{"compound": "Ca6NbO8", "space_group": "Fm-3m", "method": "r²SCAN", "me* (DOS) [mₑ]": 2.0, "effective density of states at the conduction band edge at room temperature [cm⁻³]": 6.9e+19, "energy of the next same-spin conduction band above the lowest conduction band [eV]": 0.00, "effective mass of holes [mₑ]": 2.4, "mdh* [mₑ]": 3.5, "VB effective density of states at room temperature [cm⁻³]": 1.7e+20}
{"compound": "Dy2PmK3O6", "space_group": "C2/m", "method": "r²SCAN", "me* (DOS) [mₑ]": 1.4, "effective density of states at the conduction band edge at room temperature [cm⁻³]": 4.3e+19, "ΔE to next CB [eV]": 0.72}
{"compound": "Ca(O2)2", "space_group": "P2/m", "method": "r2SCAN+rVV10", "me* (DOS) [mₑ]": 24, "effective density of states at the conduction band edge at room temperature [cm⁻³]": 3e+21, "energy of the next same-spin conduction band above the lowest conduction band [eV]": 0.01, "effective mass of holes [mₑ]": 1.9, "mdh* [mₑ]": 5.0, "VB effective density of states at room temperature [cm⁻³]": 2.8e+20}
{"compound": "RhBa8As3Br4", "space_group": "R-3m", "method": "r2SCAN+rVV10", "me* (DOS) [mₑ]": 2.1, "effective density of states at the conduction band edge at room temperature [cm⁻³]": 7.6e+19, "ΔE to next CB [eV]": 0.00, "effective mass of holes [mₑ]": 4.9, "mdh* [mₑ]": 11, "VB effective density of states at room temperature [cm⁻³]": 9.2e+20}
{"compound": "La4SeS5", "space_group": "Immm", "method": "r2SCAN+rVV10", "me* (DOS) [mₑ]": 1.3, "effective density of states at the conduction band edge at room temperature [cm⁻³]": 3.6e+19, "ΔE to next CB [eV]": 2.04, "effective mass of holes [mₑ]": 1.1, "mdh* [mₑ]": 2.9, "VB effective density of states at room temperature [cm⁻³]": 1.2e+20}
{"compound": "EuO2H2Cl", "space_group": "P2_1/m", "method": "r²SCAN", "me* (DOS) [mₑ]": 13, "effective density of states at the conduction band edge at room temperature [cm⁻³]": 1.1e+21, "energy of the next same-spin conduction band above the lowest conduction band [eV]": 0.06, "spin splitting between the conduction band edges [eV]": 3.95, "effective mass of holes [mₑ]": 2.7, "mdh* [mₑ]": 3.3}
{"compound": "C11H17NO5", "space_group": "P21", "method": "r2SCAN+rVV10", "me* (DOS) [mₑ]": 15, "effective density of states at the conduction band edge at room temperature [cm⁻³]": 1.5e+21, "ΔE to next CB [eV]": 0.00, "effective mass of holes [mₑ]": 17, "mdh* [mₑ]": 9.3, "VB effective density of states at room temperature [cm⁻³]": 7.2e+20}
{"compound": "SrMn2F6", "space_group": "P-31m", "method": "r2SCAN+U", "me* (DOS) [mₑ]": 0.34, "effective density of states at the conduction band edge at room temperature [cm⁻³]": 5e+18, "energy of the next same-spin conduction band above the lowest conduction band [eV]": 3.58, "spin splitting between the conduction band edges [eV]": 0.69, "effective mass of holes [mₑ]": 8.8, "mdh* [mₑ]": 8.3}
{"compound": "Ag2TlKBr6", "space_group": "R3", "method": "r2SCAN+rVV10", "me* (DOS) [mₑ]": 0.49, "effective density of states at the conduction band edge at room temperature [cm⁻³]": 8.7e+18, "ΔE to next CB [eV]": 2.46, "effective mass of holes [mₑ]": 1.6, "mdh* [mₑ]": 4.7, "VB effective density of states at room temperature [cm⁻³]": 2.6e+20}
{"compound": "garnet-type Sc2Ca3Ge3O12", "method": "r²SCAN", "me* (DOS) [mₑ]": 0.47, "effective density of states at the conduction band edge at room temperature [cm⁻³]": 8.2e+18, "ΔE to next CB [eV]": 1.07, "effective mass of holes [mₑ]": 3.7, "mdh* [mₑ]": 5.2, "VB effective density of states at room temperature [cm⁻³]": 3e+20}
{"compound": "PuAgRb2Cl6", "space_group": "I4/m", "method": "r2SCAN+rVV10", "me* (DOS) [mₑ]": 7.6, "effective density of states at the conduction band edge at room temperature [cm⁻³]": 5.2e+20, "energy of the next same-spin conduction band above the lowest conduction band [eV]": 0.00, "spin splitting between the conduction band edges [eV]": 1.60, "mdh* [mₑ]": 25, "VB effective density of states at room temperature [cm⁻³]": 3.2e+21}
{"compound": "PdCuCaF6", "space_group": "P4_2nm", "method": "r²SCAN", "me* (DOS) [mₑ]": 5.3, "effective density of states at the conduction band edge at room temperature [cm⁻³]": 3e+20, "energy of the next same-spin conduction band above the lowest conduction band [eV]": 0.52, "effective mass of holes [mₑ]": 5.8, "mdh* [mₑ]": 10, "VB effective density of states at room temperature [cm⁻³]": 7.9e+20}